Computed values

IrCo4Ni2 [R3m, no. 160]; PET-OMat-S (machine-learned potential); unit cell volume (hexagonal axes) 244.1 Å³; number of atoms in the cell 21; volume per atom 11.62 Å³
Ga3Al2AsSb4 [R3m, no. 160]; PET-OMAD-S (machine-learned potential); unit cell volume (hexagonal axes) 828.2 Å³; number of formula units Z 3
Ba2CaMoO6 [Fm-3m]; SevenNet-l3i5 (machine-learned potential); unit cell volume 614.6 Å³; number of formula units Z 4; volume per atom 15.37 Å³
Pb2ZrTiO6 [Amm2, no. 38]; PBE; unit cell volume 287.0 Å³; number of atoms in the cell 20
U2ONS2 [P-4m2, no. 115]; r2SCAN+rVV10; unit cell volume (6 atoms) 96.00 Å³
Ti11IrO24 [C2, no. 5]; r2SCAN+U; unit cell volume 830.9 Å³; number of formula units Z 2
Cs2NiVSe4 [C2/c, no. 15]; r2SCAN+rVV10; unit cell volume (32 atoms) 978.6 Å³
Ag4Ni [C2/m]; SOGGA; unit cell volume 151.9 Å³; number of formula units Z 2; volume per atom 15.19 Å³
Zr2P4O13S [C2]; r2SCAN+rVV10; unit cell volume 1186 Å³; number of formula units Z 4; volume per atom 14.82 Å³
NaNbSe2 [P63/mmc]; PET-OMAD-S (machine-learned potential); unit cell volume (8 atoms) 160.0 Å³; volume per atom 20.00 Å³
Cs2Co2O5 [P63]; r2SCAN+U; unit cell volume (Z = 2) 392.2 Å³; volume per atom 21.79 Å³
Pd12PbBi3 [Pmm2]; r2SCAN; unit cell volume 274.2 Å³; number of atoms in the cell 16
Fe5NiSi2 [P-4m2, no. 115]; r2SCAN; unit cell volume 88.61 Å³; number of formula units Z 1; volume per atom 11.08 Å³
Hf2O(AsO4)2 [C2/m, no. 12]; r2SCAN; unit cell volume 729.0 Å³; number of formula units Z 4
TiCu2P [I41/amd, no. 141]; r2SCAN; unit cell volume 406.7 Å³; number of formula units Z 8
Pt3Ge [C2/m, no. 12]; PBEsol; unit cell volume (16 atoms) 241.3 Å³
wolframite-type InTaO4; r2SCAN; unit cell volume 145.1 Å³; number of atoms in the cell 12
LiGe2SbO6 [C2/c, no. 15]; r2SCAN+rVV10; unit cell volume (Z = 4) 486.8 Å³
CuAlMo2O8 [P2]; PBE; unit cell volume (12 atoms) 127.1 Å³; volume per atom 10.59 Å³
IrGa4Al [I4/mcm]; r2SCAN; unit cell volume 398.4 Å³; number of atoms in the cell 24
Y2OsNiGe4 [Amm2, no. 38]; vdW-DF2; unit cell volume (Z = 2) 328.8 Å³
antiperovskite Sr3SnO [Pm-3m]; optPBE-vdW; unit cell volume (5 atoms) 138.4 Å³
C2GeSi5 [Pmm2]; PET-OMat-S (machine-learned potential); unit cell volume 123.0 Å³; number of formula units Z 1
NaSbS3 [Cmc21, no. 36]; LDA; unit cell volume (Z = 4) 428.4 Å³